{"compound": "CoIr6Si7", "space_group": "P4/mmm, No. 123", "method": "MACE-MPA-0 (machine-learned potential)", "unit cell volume (14 atoms) [Å³]": 180.9}
{"compound": "MoWNbTa", "space_group": "P4mm, No. 99", "method": "WC", "cell volume V (4 atoms) [Å³]": 65.97}
{"compound": "NiPt2Hf", "space_group": "P4/mmm, No. 123", "method": "hybrid DFT (HSE06)", "cell volume (Z = 1) [Å³]": 59.96}
{"compound": "SnAg2BaSe4", "space_group": "I-42m, No. 121", "method": "MACE-MPA-0 (machine-learned potential)", "unit cell volume [Å³]": 461.2, "number of formula units Z": 2}